Simulation summary

formula	space group	system	method	remark	result
LuIrCoIn	F4̄3m	-	optB86b-vdW	-	DOS within ~0.2 eV of E_F 0.454 states/eV per atom; ⟨v_F⟩ 2.995 10⁵ m/s
MnFeSe₂	P4̄m2	-	r2SCAN+rVV10	-	vibrational free energy F_vib at T = 50 K 30 meV atom⁻¹; vibrational free energy F_vib at T = 100 K 25 meV atom⁻¹; vibrational free energy F_vib at T = 200 K 4 meV atom⁻¹; vibrational free energy F_vib at T = 298 K -27 meV atom⁻¹; vibrational free energy F_vib at T = 600 K -167 meV atom⁻¹; vibrational free energy F_vib at T = 1000 K -411 meV atom⁻¹
C4H2F2N2O3	P212121	-	r2SCAN+rVV10	-	energy above the hull (EAH) 155 meV atom⁻¹; cohesive energy 5.12 eV/atom; D_calc 2.04 g cm⁻³
a-GeSbSe (atomic ratio Ge:Sb:Se = 29:14:57)	-	-	r2SCAN+rVV10	a learned potential made the glass	ion-clamped dielectric constant 10.1; static dielectric constant κ 19.2
Ag6GeO4(SO4)	I41/amd	-	GW (G0W0@HSE06)	-	theoretical min. direct gap 1.53 eV; quasiparticle weight at the valence band maximum 0.77; quasiparticle weight at the conduction band minimum 0.81
AgMgCr₄Se₈	F4̄3m	T/K = 600	DFT (r2SCAN)	-	frequency below which phonons contribute 50% of κ_L in 100 nm grains 41 cm-1; frequency below which phonons contribute 90% of κ_L in 100 nm grains 111 cm-1
KLiPdCl6	P312	-	DFT-PBEsol	-	bulk elastic modulus 15 GPa
Sn2Ge3Se5	Immm	+3% biaxial strain in the (001) plane, other dimensions held	DFT-PBEsol	-	total energy per atom referenced to zero strain 17.45 meV atom⁻¹; mean in-plane stress (negative in compression) 3.847 GPa
HfZr₃S₃Se₅	P3m1	-	r2SCAN+D3(BJ)	-	lowest optical phonon frequency at Γ (imaginary shown as negative) 16.18 cm-1
CuMn₂Te₄	Fd3̄m	-	r2SCAN+rVV10	metallic, and in good metals electrons carry most of the heat	B/G 3.09; longitudinal wave speed c_L 3.60 km s⁻¹; transverse sound velocity 1.71 km s⁻¹; Debye velocity 1.93 km s⁻¹; Debye temperature 195 K; minimum phonon thermal conductivity 0.45 W m⁻¹ K⁻¹
Mg2Ni2In3	C2/m	-	DFT (r2SCAN)	metallic, and in good metals electrons carry most of the heat	B/G 2.41; longitudinal wave speed c_L 4.34 km s⁻¹; transverse sound velocity 2.25 km s⁻¹; Debye velocity 2.51 km s⁻¹; Debye temperature 282 K; minimum phonon thermal conductivity 0.70 W m⁻¹ K⁻¹
Sc₂MnGeC	P4/mmm	-	DFT (r2SCAN)	-	bare conduction-electron plasma energy E_p 1.75 eV; energy of the lowest-lying plasmon 15.18 eV; solar absorptance of an opaque sample 50 %; VLT (10 nm film) 30 %; mean imaginary part of the interband dielectric function from 800 to 2500 nm 31